Calculated properties

Q: What does DFT (PBEsol) give for Ga at the Ni position (site 3 of 3) in monoclinic Pt<sub>2</sub>PdNi<sub>3</sub> (C2) (1 out of 18)?
A: The lattice constant a is 4.542 Å, the lattice constant b is 7.983 Å, the lattice constant c is 4.506 Å, the mean distance from the doped site to its 12 nearest neighbours is 2.646 Å and the change in volume per atom is 0.671 %.

Task: estimate the DFT (r2SCAN) result for orthorhombic MgPt<sub>2</sub>Sn<sub>2</sub> (Pmmn).
Answer: field gradient Vzz (Mg) 0.53 ×10²¹ V/m², field gradient's asymmetry (Mg) 0.82, quadrupole coupling size (Mg) 2.57 MHz and highest NQR line (Mg) 0.700 MHz

Q: What does DFT (r2SCAN) give for rhombohedral K<sub>2</sub>Ge(IO<sub>3</sub>)<sub>6</sub> (R-3)?
A: The mean on site force constant (K) is 35 N/m, the mean on site force constant (Ge) is 377 N/m, the mean on site force constant (I) is 572 N/m and the mean on site force constant (O) is 217 N/m.

Task: estimate the DFT (r2SCAN) result for tetragonal CaLa<sub>2</sub>Cu<sub>3</sub> (P4/mmm).
Answer: reflectance (450 nm) 49 %, reflectance (550 nm) 50 %, reflectance (633 nm) 47 % and reflectance (650 nm) 48 %

Task: estimate the r2SCAN+U result for double perovskite Ca<sub>2</sub>FeOsO<sub>6</sub> (T = 300 K).
Answer: frequency below which heat is carried in 100 nm grains (50%) 86 cm-1 and frequency below which heat is carried in 100 nm grains (90%) 225 cm-1

Q: What does HSE12 give for Y2AuZn3 (P4mm)?
A: The lowest optical phonon at the zone centre (negative if imaginary) is 64.10 cm⁻¹.

Task: estimate the r2SCAN+U result for monoclinic hexavanadium tridecaoxide (C2/m).
Answer: shear modulus 74 GPa and Young's modulus 194 GPa

Q: What does HSE06+D3 give for cubic Ag<sub>3</sub>CuTeS (I2<sub>1</sub>3)?
A: The energy of formation is -0.1 eV/atom.

Task: estimate the r2SCAN with HSE06 band edges result for Fe on top of GaP(110) (remark: this method failed a lab check: a barrier's change between two contacts on one III–V crystal; this method failed a lab check: a barrier's change between two nitrides or other such compounds on Si or Ge).
Answer: electron barrier 1.09 eV and hole barrier 1.14 eV

Task: estimate the DFT (r2SCAN) result for WCoPt (Imm2).
Answer: log moment slope with log volume 2.89 and hydrostatic bulk modulus 274 GPa

Q: What does DFT (r2SCAN) give for orthorhombic Ca<sub>2</sub>Pd<sub>5</sub>Cu<sub>5</sub> (Pmmm)?
A: The colour CIELAB (L*) is 78, the colour CIELAB (a*) is 4, the colour CIELAB (b*) is 3 and the colour CIELAB (C*) is 5.

Q: What does r2SCAN+rVV10 give for Os2OCl8 (C2/m)?
A: The cohesive energy with spin-orbit coupling is 3.41 eV/atom.

Task: estimate the HSEsol result for monoclinic Sr<sub>7</sub>Ga<sub>16</sub>PoTe<sub>16</sub>Se<sub>16</sub> (P2).
Answer: density 5.29 g/cm³ and energy above competing phases 34 meV/atom

Q: What does DFT (r2SCAN) give for Sc5Pt (C2/m)?
A: The magnetisation is 0.10 T and the spin polarisation at Fermi level is 37 %.

Q: What does DFT (r2SCAN) give for MoSi2-type Hf2Cu (I4/mmm)?
A: The reflectance (450 nm) is 53 %, the reflectance (550 nm) is 51 %, the reflectance (633 nm) is 50 % and the reflectance (650 nm) is 52 %.

Q: What does HSE06 with spin–orbit coupling give for mobile electrons in orthorhombic lead monoxide (Pnma)?
A: The Seebeck coefficient at 900 K (doping 1e+18 per cm³) is -611 μV/K, the Seebeck coefficient at 900 K (doping 1e+19 per cm³) is -414 μV/K, the Seebeck coefficient at 900 K (doping 1e+20 per cm³) is -226 μV/K and the Seebeck coefficient at 900 K (doping 1e+21 per cm³) is -77 μV/K.

Task: estimate the DFT (r2SCAN) result for the (103) surface of tetragonal YbIr<sub>2</sub>Ge<sub>2</sub> (P4/nmm).
Answer: work function 4.3 eV

Task: estimate the DFT (r2SCAN) result for orthorhombic Zr<sub>6</sub>AlS<sub>2</sub> (Pnnm).
Answer: states at the Fermi level per eV per atom of its element (Zr 4d) 0.72, states at the Fermi level per eV per atom of its element (Al 3p) 0.16 and states at the Fermi level per eV per atom of its element (S 3p) 0.043

Task: estimate the r2SCAN+rVV10 shifted to the HSE06 gap result for tetragonal Na<sub>2</sub>BiSbSe<sub>4</sub> (I-4m2).
Answer: refractive index at long wavelengths 5.89, electronic permittivity 34.7, refractive index at 589 nm 3.51, birefringence at long wavelengths 3.261, birefringence at 589 nm 0.329 and onset of direct absorption at 1 per μm 0.42 eV

Task: estimate the DFT (r2SCAN) result for CaZn3Al4 (P4/mmm).
Answer: permittivity at 633 nm (ε1) 14 and permittivity at 633 nm (ε2) 24

Task: estimate the r2SCAN+U result for CeH2CP2O6 (C2/m).
Answer: rms displacement at 298 K (O, a) 0.108 Å, rms displacement at 298 K (O, b) 0.102 Å and rms displacement at 298 K (O, c) 0.103 Å

Q: What does DFT (r2SCAN) give for TiRuRhIr (Pmmm)?
A: The shear modulus is 141 GPa, the Young's modulus is 363 GPa, the Poisson ratio is 0.28, the density is 13.1 g/cm³, the hydrostatic bulk modulus is 280 GPa and the universal anisotropy index is 0.82.

Q: What does r2SCANh give for WFe15P64 (P1)?
A: The density is 4.40 g/cm³ and the energy above competing phases is 63 meV/atom.

Q: What does DFT (r2SCAN) give for monoclinic LiHgPuO<sub>5</sub> (C2/c)?
A: The volume is 15 Å³/atom.